Simulation summary

Task: estimate the r2SCAN+rVV10 result for amorphous 65.9ZnO–13.6Ga$_{2}$O$_{3}$–20.5MgO (mol%) (remark: a learned potential made the glass).
Answer: minimum thermal conductivity at 300 K (Cahill-Pohl model) 1.0 W/(m K), Cahill–Pohl κ$_{min}$ in the high-temperature limit 1.1 W/(m K), longitudinal sound velocity 5.32 km/s and S-wave velocity 2.72 km/s

Q: What does r2SCAN+rVV10 give for amorphous 71HfO$_{2}$–29Al$_{2}$O$_{3}$ (mol%) (remark: a learned potential made the glass)?
A: The minimum thermal conductivity at 300 K (Cahill-Pohl model) is 1.1 W/(m K), the Cahill–Pohl κ$_{min}$ in the high-temperature limit is 1.3 W/(m K), the longitudinal sound velocity is 5.62 km/s and the S-wave velocity is 2.92 km/s.

Task: estimate the r2SCAN+rVV10 result for amorphous 38.8Ta$_{2}$O$_{5}$–45TiO$_{2}$–16.3Al$_{2}$O$_{3}$ (mol%) (remark: a learned potential made the glass).
Answer: minimum thermal conductivity at 300 K (Cahill-Pohl model) 0.90 W/(m K), Cahill–Pohl κ$_{min}$ in the high-temperature limit 1.0 W/(m K), longitudinal sound velocity 4.70 km/s and S-wave velocity 2.57 km/s

Task: estimate the r2SCAN+rVV10 result for amorphous 62.6SnO$_{2}$–25.7HfO$_{2}$–11.7Al$_{2}$O$_{3}$ (mol%) (remark: a learned potential made the glass).
Answer: minimum thermal conductivity at 300 K (Cahill-Pohl model) 0.99 W/(m K), Cahill–Pohl κ$_{min}$ in the high-temperature limit 1.1 W/(m K), longitudinal sound velocity 5.19 km/s and S-wave velocity 2.77 km/s

Q: What does r2SCAN+rVV10 give for amorphous 59HfO$_{2}$–31TiO$_{2}$–10SiO$_{2}$ (mol%) (remark: a learned potential made the glass)?
A: The minimum thermal conductivity at 300 K (Cahill-Pohl model) is 0.97 W/(m K), the Cahill–Pohl κ$_{min}$ in the high-temperature limit is 1.1 W/(m K), the longitudinal sound velocity is 5.12 km/s and the S-wave velocity is 2.62 km/s.

Q: What does r2SCAN+rVV10 give for amorphous 77Ta$_{2}$O$_{5}$–23TiO$_{2}$ (mol%) (remark: a learned potential made the glass)?
A: The minimum thermal conductivity at 300 K (Cahill-Pohl model) is 0.81 W/(m K), the Cahill–Pohl κ$_{min}$ in the high-temperature limit is 0.88 W/(m K), the longitudinal sound velocity is 4.30 km/s and the S-wave velocity is 2.34 km/s.

Q: What does r2SCAN+rVV10 give for amorphous Si$_{65}$N$_{35}$ (ρ = 2.564 g/cm³) (remark: a learned potential made the glass)?
A: The minimum thermal conductivity at 300 K (Cahill-Pohl model) is 1.3 W/(m K), the Cahill–Pohl κ$_{min}$ in the high-temperature limit is 1.7 W/(m K), the longitudinal sound velocity is 8.64 km/s and the S-wave velocity is 5.08 km/s.

Task: estimate the r2SCAN+rVV10 result for amorphous 54.2ZnO–20.5In$_{2}$O$_{3}$–25.3SnO$_{2}$ (mol%) (remark: a learned potential made the glass).
Answer: minimum thermal conductivity at 300 K (Cahill-Pohl model) 0.91 W/(m K), Cahill–Pohl κ$_{min}$ in the high-temperature limit 1.0 W/(m K), longitudinal sound velocity 5.05 km/s and S-wave velocity 2.44 km/s

Q: What does r2SCAN+rVV10 give for amorphous Sb$_{53}$Ge$_{14}$Se$_{33}$ (remark: a learned potential made the glass; its conductivities tend to be high)?
A: The minimum thermal conductivity at 300 K (Cahill-Pohl model) is 0.31 W/(m K), the Cahill–Pohl κ$_{min}$ in the high-temperature limit is 0.31 W/(m K), the longitudinal sound velocity is 2.58 km/s and the S-wave velocity is 1.42 km/s.

Q: What does r2SCAN+rVV10 give for amorphous Si50B45Li5 oxide (remark: a learned potential made the glass; the cells have voids)?
A: The minimum thermal conductivity at 300 K (Cahill-Pohl model) is 0.95 W/(m K), the Cahill–Pohl κ$_{min}$ in the high-temperature limit is 1.1 W/(m K), the longitudinal sound velocity is 4.93 km/s and the S-wave velocity is 2.93 km/s.

Q: What does r2SCAN+rVV10 give for amorphous 67.5HfO$_{2}$–20.5Ta$_{2}$O$_{5}$–12BaO (mol%) (remark: a learned potential made the glass)?
A: The minimum thermal conductivity at 300 K (Cahill-Pohl model) is 0.82 W/(m K), the Cahill–Pohl κ$_{min}$ in the high-temperature limit is 0.89 W/(m K), the longitudinal sound velocity is 4.29 km/s and the S-wave velocity is 2.32 km/s.

Task: estimate the r2SCAN+rVV10 result for amorphous Si$_{0.63}$Y$_{0.25}$Al$_{0.12}$O$_{1.253}$N$_{0.374}$ (remark: a learned potential made the glass).
Answer: minimum thermal conductivity at 300 K (Cahill-Pohl model) 1.2 W/(m K), Cahill–Pohl κ$_{min}$ in the high-temperature limit 1.5 W/(m K), longitudinal sound velocity 6.74 km/s and S-wave velocity 3.74 km/s

Task: estimate the r2SCAN+rVV10 result for amorphous Si61Ti25Al8Zr6 oxide (remark: a learned potential made the glass).
Answer: minimum thermal conductivity at 300 K (Cahill-Pohl model) 1.0 W/(m K), Cahill–Pohl κ$_{min}$ in the high-temperature limit 1.2 W/(m K), longitudinal sound velocity 5.58 km/s and S-wave velocity 3.27 km/s

Task: estimate the r2SCAN+rVV10 result for amorphous Sb$_{40}$Se$_{52}$Te$_{8}$ (remark: a learned potential made the glass; its conductivities tend to be high).
Answer: minimum thermal conductivity at 300 K (Cahill-Pohl model) 0.25 W/(m K), Cahill–Pohl κ$_{min}$ in the high-temperature limit 0.25 W/(m K), longitudinal sound velocity 2.20 km/s and S-wave velocity 1.16 km/s

Task: estimate the r2SCAN+rVV10 result for amorphous As29Ge28Se43 (remark: a learned potential made the glass; its conductivities tend to be high).
Answer: minimum thermal conductivity at 300 K (Cahill-Pohl model) 0.33 W/(m K), Cahill–Pohl κ$_{min}$ in the high-temperature limit 0.33 W/(m K), longitudinal sound velocity 2.61 km/s and S-wave velocity 1.42 km/s

Task: estimate the r2SCAN+rVV10 result for amorphous B$_{47}$N$_{29}$Si$_{24}$ (ρ = 2.443 g/cm³) (remark: a learned potential made the glass).
Answer: minimum thermal conductivity at 300 K (Cahill-Pohl model) 1.6 W/(m K), Cahill–Pohl κ$_{min}$ in the high-temperature limit 2.3 W/(m K), longitudinal sound velocity 9.53 km/s and S-wave velocity 5.54 km/s

Q: What does r2SCAN+rVV10 give for amorphous Ge33Se53Te14 (remark: a learned potential made the glass; its conductivities tend to be high)?
A: The minimum thermal conductivity at 300 K (Cahill-Pohl model) is 0.26 W/(m K), the Cahill–Pohl κ$_{min}$ in the high-temperature limit is 0.27 W/(m K), the longitudinal sound velocity is 2.26 km/s and the S-wave velocity is 1.24 km/s.

Q: What does r2SCAN+rVV10 give for amorphous C$_{70}$Si$_{23}$H$_{7}$ (ρ = 2.629 g/cm³) (remark: a learned potential made the glass)?
A: The minimum thermal conductivity at 300 K (Cahill-Pohl model) is 1.7 W/(m K), the Cahill–Pohl κ$_{min}$ in the high-temperature limit is 2.8 W/(m K), the longitudinal sound velocity is 10.5 km/s and the S-wave velocity is 6.00 km/s.

Q: What does r2SCAN+rVV10 give for amorphous Si$_{33}$Te$_{49}$Se$_{18}$ (remark: a learned potential made the glass; its conductivities tend to be high)?
A: The minimum thermal conductivity at 300 K (Cahill-Pohl model) is 0.23 W/(m K), the Cahill–Pohl κ$_{min}$ in the high-temperature limit is 0.24 W/(m K), the longitudinal sound velocity is 2.17 km/s and the S-wave velocity is 1.19 km/s.

Task: estimate the r2SCAN+rVV10 result for amorphous 74SiO$_{2}$–10.5La$_{2}$O$_{3}$–15.5TiO$_{2}$ (mol%) (remark: a learned potential made the glass).
Answer: minimum thermal conductivity at 300 K (Cahill-Pohl model) 0.88 W/(m K), Cahill–Pohl κ$_{min}$ in the high-temperature limit 0.98 W/(m K), longitudinal sound velocity 4.87 km/s and S-wave velocity 2.74 km/s

Task: estimate the r2SCAN+rVV10 result for amorphous Hf65Si35 oxynitride with 50% N (remark: a learned potential made the glass).
Answer: minimum thermal conductivity at 300 K (Cahill-Pohl model) 0.98 W/(m K), Cahill–Pohl κ$_{min}$ in the high-temperature limit 1.1 W/(m K), longitudinal sound velocity 5.19 km/s and S-wave velocity 2.74 km/s

Q: What does r2SCAN+rVV10 give for amorphous 44.4ZrO$_{2}$–32.1HfO$_{2}$–14.2Al$_{2}$O$_{3}$–9.3Y$_{2}$O$_{3}$ (mol%) (remark: a learned potential made the glass)?
A: The minimum thermal conductivity at 300 K (Cahill-Pohl model) is 1.0 W/(m K), the Cahill–Pohl κ$_{min}$ in the high-temperature limit is 1.2 W/(m K), the longitudinal sound velocity is 5.54 km/s and the S-wave velocity is 2.89 km/s.

Task: estimate the r2SCAN+rVV10 result for amorphous Hf$_{0.6}$Al$_{0.4}$O$_{0.72}$N$_{0.72}$ (remark: a learned potential made the glass).
Answer: minimum thermal conductivity at 300 K (Cahill-Pohl model) 1.0 W/(m K), Cahill–Pohl κ$_{min}$ in the high-temperature limit 1.2 W/(m K), longitudinal sound velocity 5.45 km/s and S-wave velocity 2.92 km/s

Task: estimate the r2SCAN+rVV10 result for amorphous Ge23As9Se68 (remark: a learned potential made the glass; its conductivities tend to be high).
Answer: minimum thermal conductivity at 300 K (Cahill-Pohl model) 0.25 W/(m K), Cahill–Pohl κ$_{min}$ in the high-temperature limit 0.25 W/(m K), longitudinal sound velocity 2.13 km/s and S-wave velocity 1.15 km/s

Task: estimate the r2SCAN+rVV10 result for amorphous Al54La46 oxynitride with 5% N (remark: a learned potential made the glass).
Answer: minimum thermal conductivity at 300 K (Cahill-Pohl model) 0.91 W/(m K), Cahill–Pohl κ$_{min}$ in the high-temperature limit 1.0 W/(m K), longitudinal sound velocity 5.35 km/s and S-wave velocity 2.75 km/s

Task: estimate the r2SCAN+rVV10 result for amorphous 76Ta$_{2}$O$_{5}$–24Nb$_{2}$O$_{5}$ (mol%) (remark: a learned potential made the glass).
Answer: minimum thermal conductivity at 300 K (Cahill-Pohl model) 0.77 W/(m K), Cahill–Pohl κ$_{min}$ in the high-temperature limit 0.83 W/(m K), longitudinal sound velocity 4.14 km/s and S-wave velocity 2.32 km/s

Q: What does r2SCAN+rVV10 give for amorphous Sb21Ge10Te59Se10 (remark: a learned potential made the glass; its conductivities tend to be high)?
A: The minimum thermal conductivity at 300 K (Cahill-Pohl model) is 0.24 W/(m K), the Cahill–Pohl κ$_{min}$ in the high-temperature limit is 0.24 W/(m K), the longitudinal sound velocity is 2.23 km/s and the S-wave velocity is 1.16 km/s.

Q: What does r2SCAN+rVV10 give for amorphous Si$_{55}$H$_{45}$ (ρ = 1.650 g/cm³) (remark: a learned potential made the glass)?
A: The minimum thermal conductivity at 300 K (Cahill-Pohl model) is 0.88 W/(m K), the Cahill–Pohl κ$_{min}$ in the high-temperature limit is 0.98 W/(m K), the longitudinal sound velocity is 5.21 km/s and the S-wave velocity is 3.01 km/s.

Q: What does r2SCAN+rVV10 give for amorphous 95Al$_{2}$O$_{3}$–5Ta$_{2}$O$_{5}$ (mol%) (remark: a learned potential made the glass)?
A: The minimum thermal conductivity at 300 K (Cahill-Pohl model) is 1.4 W/(m K), the Cahill–Pohl κ$_{min}$ in the high-temperature limit is 1.8 W/(m K), the longitudinal sound velocity is 7.53 km/s and the S-wave velocity is 4.17 km/s.

Task: estimate the r2SCAN+rVV10 result for amorphous Ge$_{23}$Te$_{48}$Se$_{29}$ (remark: a learned potential made the glass; its conductivities tend to be high).
Answer: minimum thermal conductivity at 300 K (Cahill-Pohl model) 0.23 W/(m K), Cahill–Pohl κ$_{min}$ in the high-temperature limit 0.23 W/(m K), longitudinal sound velocity 2.11 km/s and S-wave velocity 1.14 km/s

Task: estimate the r2SCAN+rVV10 result for amorphous Si60H27C13 at 1.908 g/cm³ (remark: a learned potential made the glass; the alloy has partly unmixed).
Answer: minimum thermal conductivity at 300 K (Cahill-Pohl model) 1.1 W/(m K), Cahill–Pohl κ$_{min}$ in the high-temperature limit 1.3 W/(m K), longitudinal sound velocity 6.59 km/s and S-wave velocity 3.96 km/s

Q: What does r2SCAN+rVV10 give for amorphous La75Mg25 oxide (remark: a learned potential made the glass)?
A: The minimum thermal conductivity at 300 K (Cahill-Pohl model) is 0.73 W/(m K), the Cahill–Pohl κ$_{min}$ in the high-temperature limit is 0.80 W/(m K), the longitudinal sound velocity is 4.57 km/s and the S-wave velocity is 2.31 km/s.